Calculated properties

We ran r2SCAN on barium chromate(VI) (I4_1/a) and found that its cell volume (Z = 4) is 377.4 Å³.

When Ag4IrPtNi2Al8 (Fmm2) is calculated with MACE-MPA-0 (machine-learned potential), the volume of the conventional unit cell (64 atoms) is 970.4 Å³.

When Si5C3 (Cm) is calculated with r2SCAN, the unit-cell volume (Z = 2) is 197.2 Å³ and the volume per atom is 12.33 Å³.

When Ti2C (R-3m) is calculated with MACE-MPA-0 (machine-learned potential), the conventional cell volume (hexagonal axes) is 118.4 Å³ and the number of atoms in the cell is 9.

We ran HSE06 on HgCdTe2 (R3m) and found that its cell volume V (hexagonal axes, 12 atoms) is 423.8 Å³ and its volume per atom is 35.32 Å³.

When Sc2SeS (P6_3/mmc) is calculated with r2SCAN, the cell volume V is 153.5 Å³ and the number of formula units Z is 2.

When LaCu3Ni4O12 (Im-3) is calculated with r2SCAN, the volume of the unit cell (Z = 2) is 376.0 Å³.

When palladium diselenide (Pa-3) is calculated with PET-OMat-S (machine-learned potential), the unit-cell volume (12 atoms) is 247.7 Å³ and the volume per atom is 20.65 Å³.

We ran rMS-RPBEl on LuNi4Ge (F-43m) and found that its unit-cell volume is 317.0 Å³, its number of formula units Z is 4 and its volume per atom is 13.21 Å³.

When Pb4C3Ge (P3m1) is calculated with LDA, the conventional cell volume is 157.9 Å³, the number of formula units Z is 1 and the volume per atom is 19.74 Å³.

We ran HSE06 on KAs (P2_12_12_1) and found that its unit cell volume (Z = 8) is 509.8 Å³.

When rock-salt GaAs (Fm-3m) is calculated with PBEsol, the conventional cell volume (8 atoms) is 150.4 Å³.

When MgGeTeO6 (P312) is calculated with HSE06, the unit cell volume is 97.00 Å³ and the number of formula units Z is 1.

When In2Au3As5 (R3m) is calculated with HISS, the conventional cell volume (hexagonal axes) is 761.6 Å³ and the number of atoms in the cell is 30.

When ZrGe2S2O4 (P1) is calculated with SevenNet-l3i5 (machine-learned potential), the unit-cell volume (9 atoms) is 165.8 Å³.

When Ag3AuSe2 (R-3m) is calculated with r2SCAN, the unit cell volume (hexagonal axes, Z = 3) is 522.4 Å³ and the volume per atom is 29.02 Å³.

When Mg2SnGeAs4 (I-4) is calculated with PBEsol, the unit cell volume (16 atoms) is 416.7 Å³.

When HfRhCuAl (F-43m) is calculated with PBEsol, the cell volume (16 atoms) is 239.4 Å³.

When rock-salt PbSe (Fm-3m) is calculated with optB86b-vdW, the cell volume V is 233.1 Å³ and the number of formula units Z is 4.

We ran r²SCAN+rVV10 on InGa2Bi2 (P4/mbm) and found that its unit cell volume (Z = 2) is 255.4 Å³.

When Nb2CSb MAX phase (P63/mmc) is calculated with AM05, the volume of the unit cell (Z = 2) is 124.6 Å³.

We ran PET-OMAD-S (machine-learned potential) on RbTlIn2Cl4 (P2/m) and found that its unit cell volume (8 atoms) is 256.9 Å³.

We ran r²SCAN+rVV10 on AgCuCdSiTe4 (I-4) and found that its cell volume V (16 atoms) is 467.2 Å³.

When CoRhCuGe (F-43m) is calculated with r2SCAN, the cell volume (16 atoms) is 199.4 Å³ and the volume per atom is 12.46 Å³.

We ran PBE on Fe2Co2PtNi7 (Pmm2) and found that its unit cell volume is 137.5 Å³ and its number of formula units Z is 1.

We ran r2SCAN on elemental silicon (Pm-3m) and found that its conventional cell volume (1 atom) is 16.11 Å³.

When hexagonal tungstia (P6/mmm) is calculated with PBEsol, the unit cell volume is 181.0 Å³, the number of formula units Z is 3 and the volume per atom is 15.08 Å³.

When Fr2CsK3I6 (C2/m) is calculated with r2SCAN, the volume of the conventional unit cell (24 atoms) is 1259 Å³ and the volume per atom is 52.44 Å³.

We ran r2SCAN on YScBe7 (R-3m) and found that its volume of the unit cell (hexagonal axes) is 653.4 Å³ and its number of formula units Z is 6.

When Ba8CrNb7O28 (Cm) is calculated with r2SCAN, the unit cell volume is 1773 Å³, the number of formula units Z is 2 and the volume per atom is 20.15 Å³.

We ran rVV10 on CaAuB (P-6m2) and found that its volume of the unit cell is 55.79 Å³ and its number of atoms in the cell is 3.

We ran r2SCAN on RbBaHgBi (F-43m) and found that its unit cell volume (16 atoms) is 625.1 Å³.